orthorhombic AuGe2O3(BO3) [Pnna]; r2SCAN meta-GGA; unit cell volume: 638.0 Å³; number of atoms in the cell: 40
cubic CuAu3Sn4Sb4 [P-43m]; SevenNet-0 (machine-learned potential); volume of the conventional unit cell (Z = 1): 312.2 Å³
wurtzite ZnS [P63mc]; PET-OMAD-S (machine-learned potential); unit cell volume (4 atoms): 76.91 Å³; volume per atom: 19.23 Å³
cubic MgRh2Ge [Fm-3m]; r2SCAN meta-GGA; cell volume: 221.6 Å³; number of formula units Z: 4